Simulation summary

r2SCAN gives alumotantite (aluminium tantalate) an electron effective mass of 1.10 m₀. r2SCAN predicts that Sr2CuUO6 (space group C2/m) has a magnitude of the spin contribution to the copper magnetic moment in the presence of SOC of 0.64 μ_B. PBEsol predicts that BeCd4SSe4 (space group Imm2) (remark: doubtful) has a static dielectric constant of 11.3. HSE06 predicts that ordered Zr₁.₇₅Ti₀.₂₅Co (space group Imma) (distant dopant pair) has an average DOS within approximately ±0.4 eV of the Fermi level of 0.783 states/eV per atom. r2SCAN + spin-orbit coupling predicts that p-type conduction in ZnBeSi₂P₄ (space group I4̄) has a peak relaxation-time-normalized power factor at 300 K of 20 ×10¹⁰ W/(m K² s), a peak relaxation-time-normalized power factor at 600 K of 55 ×10¹⁰ W/(m K² s) and a peak relaxation-time-normalized power factor at 900 K of 96 ×10¹⁰ W/(m K² s). r2SCAN+U predicts that Al₈Mn₃ZnO₁₆ (space group P4̄m2) has a density of 4.26 g cm⁻³ and an E_hull (compound itself excluded from the hull) of 2 meV atom⁻¹. r2SCAN gives SnAu₅Mg₄ (space group P4/mmm) a volume per atom of 18.3 Å³ per atom. r2SCAN predicts that Ti₄GeSb₂ (space group I4/mcm) (remark: the magnetic order is undecided) has a maximum magnetic moment on an individual atom of 0.40 μ_B, a μ_0M of 0.00 T, an absolute spin polarisation at the Fermi level of 0.00 % and an E(lowest non-FM order) − E(FM) of -4 meV per magnetic atom.